First-principles data

Compound; Space group; Theory; Result
gadolinium oxychloride; P4/nmm; r²SCAN; "conventional cell volume 104.7 Å³; number of atoms in the cell 6"
MnAsO4; C2/c; r2SCAN+U; "conventional cell volume (Z = 4) 268.3 Å³; volume per atom 11.18 Å³"
InB₄As₂P₃; R3m; r2SCAN+SOC; conventional cell volume (hexagonal axes, Z = 3) 448.6 Å³
GdRuPH; P4/nmm; r²SCAN; "conventional cell volume 117.0 Å³; number of formula units Z 2"
ThSi2-type barium digermanide; -; vdW-DF3-opt2; "conventional cell volume (12 atoms) 334.1 Å³; volume per atom 27.84 Å³"
Sr₂ZrSnO₆; I4/m; rigid-ion Morse (force field); conventional cell volume (Z = 2) 275.0 Å³
Ca₃ZnTe₄; P4̄3m; r2SCAN+rVV10; "conventional cell volume (8 atoms) 315.0 Å³; volume per atom 39.38 Å³"
YScV₂O₈; I4̄m2; PBEsol; conventional cell volume (24 atoms) 297.8 Å³
Ba₃In₂As₄; C2/m; r²SCAN; "conventional cell volume 570.7 Å³; number of atoms in the cell 18"
Ti3RuGa2Ge3; Amm2; r²SCAN; "conventional cell volume (18 atoms) 284.2 Å³; volume per atom 15.79 Å³"
LuPt2Si2; I4/mmm; MACE-MPA-0 (machine-learned potential); "conventional cell volume 167.5 Å³; number of atoms in the cell 10"
PbCrO4; P21/c; rVV10; "conventional cell volume 359.8 Å³; number of formula units Z 4; volume per atom 14.99 Å³"
SbP₆; C2/m; r2SCAN+rVV10; "conventional cell volume 2425 Å³; number of atoms in the cell 112; volume per atom 21.65 Å³"
Ca3NF3; Pm-3m; r2SCAN+rVV10; "conventional cell volume (Z = 1) 108.1 Å³; volume per atom 15.45 Å³"
Mg2TaO3; P-3m1; MS1; "conventional cell volume 58.44 Å³; number of atoms in the cell 6; volume per atom 9.739 Å³"
LuTaN₂F₂; P4̄m2; PBE; conventional cell volume (6 atoms) 72.73 Å³